Computed values

At the r²SCAN+rVV10 level, byströmite (magnesium antimonate) shows a cell volume V of 200.3 Å³, a number of atoms in the cell of 18 and a volume per atom of 11.13 Å³.
According to r²SCAN+rVV10, C11H16Cl2N2OPd (C2) has a unit cell volume of 1291 Å³ and a number of atoms in the cell of 132.
According to rev-vdW-DF2, P4S5 (P21/m) has a unit cell volume (Z = 2) of 404.7 Å³.
According to GGA-PBEsol, V4Ni (Fmmm) has a cell volume of 247.0 Å³ and a number of formula units Z of 4.
According to rigid-ion Morse (force field), Ba₂ZrTiO₆ (P4mm) (remark: doubtful) has a cell volume V (10 atoms) of 137.7 Å³ and a volume per atom of 13.77 Å³.
At the SG4 level, SrPd (Cmcm) shows a unit-cell volume of 212.0 Å³, a number of atoms in the cell of 8 and a volume per atom of 26.50 Å³.
At the PET-MAD-S 1.6 (machine-learned potential) level, Y₃RuGa₃Ge₂ (P6̄2m) shows a unit cell volume (Z = 1) of 177.1 Å³.
According to r²SCAN, V₁₂Sn₃Bi (Pmmm) has a volume of the conventional unit cell (16 atoms) of 246.4 Å³.
According to HSE, Sc₆CuAuAl₄ (I4/mmm) has a unit-cell volume of 457.0 Å³ and a number of formula units Z of 2.
At the GGA-PBEsol level, In2Ga2AlP5 (R3m) shows a unit cell volume (hexagonal axes) of 667.0 Å³, a number of formula units Z of 3 and a volume per atom of 22.23 Å³.
At the GGA-PBE level, V₅B₄S₄ (Pm) shows a cell volume V (Z = 1) of 153.4 Å³.
At the GGA-PBEsol level, HfZrCo₂Pt₂Zn₂ (P4̄m2) shows a cell volume (8 atoms) of 118.3 Å³ and a volume per atom of 14.79 Å³.
At the r²SCAN level, rock-salt stannous telluride shows a cell volume V of 258.5 Å³ and a number of atoms in the cell of 8.
According to DFT-LDA, CaYPt2 (P4/mmm) has a conventional cell volume (4 atoms) of 79.76 Å³ and a volume per atom of 19.94 Å³.
At the r²SCAN level, Co₃Ni₄Rh (C2/m) shows a cell volume V (Z = 2) of 177.9 Å³ and a volume per atom of 11.12 Å³.
At the MS2 level, WRuAl (I4mm) shows a unit-cell volume (6 atoms) of 84.87 Å³.
According to r²SCAN+rVV10, TiAu₂ (P2/m) has a unit-cell volume of 101.9 Å³ and a number of formula units Z of 2.
According to r²SCAN, Tc₃O₈ (Pmma) has a unit-cell volume (44 atoms) of 534.6 Å³ and a volume per atom of 12.15 Å³.
According to r²SCAN, pyrochlore neodymium hafnium oxide has a conventional cell volume (Z = 8) of 1213 Å³.
According to GGA-PBEsol, Ni₄Al₃Pt (Im3̄m) has a conventional cell volume (Z = 2) of 192.9 Å³.
At the r²SCAN level, Ta₂Nb₃N₅ (C2/m) shows a cell volume of 215.3 Å³ and a number of formula units Z of 2.
At the optB86b-vdW level, 2H-WSeS (P63mc) shows a unit cell volume (Z = 2) of 115.4 Å³.
According to r²SCAN+rVV10, Pb₂TeSe (R3̄m) has a unit cell volume (hexagonal axes, 12 atoms) of 377.4 Å³.
At the r²SCAN+rVV10 level, K₂AcPuSe₄ (P2/m) shows a unit cell volume (Z = 1) of 256.3 Å³.